Calculations on YIr₃B₂ (space group No. 191) with r2SCAN+rVV10 yield a total spin moment per formula unit of 0.00 μB.
Calculations on CeVO₃ (space group No. 221) with TPSS (remark: doubtful; another spin order may be lower) yield a total spin moment per formula unit of 2.95 μB.
With r2SCAN, we obtain for Ca₄ZnAl (space group No. 123) a total spin moment per formula unit of 0.41 μB.
With r2SCANh, we obtain for LiNiPO4 (space group Pnma) (remark: in its own antiferromagnetic order) a total spin moment per formula unit of 0.00 μB.
With r2SCAN+U, we obtain for PbCoOsO₆ (space group No. 149) a total spin moment per formula unit of 0.00 μB.
Calculations on spinel CdCr₂Se₄ with vdW-DF3-opt2 yield a total spin moment per formula unit of 6.00 μB.
With PBEsol, we obtain for CrFePt2 (space group Pmma) (remark: doubtful; another spin order may be lower) a total spin moment per formula unit of 2.03 μB.
With r2SCAN, we obtain for La₆TiGe₂S₁₄ (space group No. 143) a total spin moment per formula unit of 0.00 μB.
Calculations on Cs₃CuWSeS₄ (space group No. 11) with r2SCAN+rVV10 yield a total spin moment per formula unit of 0.00 μB.
With r2SCAN+rVV10, we obtain for CsTl₂CuCl₅ (space group No. 140) a total spin moment per formula unit of 0.00 μB.
Calculations on Ba₈O(O₂)₇ (space group No. 12) with r2SCAN yield a total spin moment per formula unit of 0.00 μB.
Calculations on KBe₂F₅ (space group No. 5) with r2SCAN yield a total spin moment per formula unit of 0.00 μB.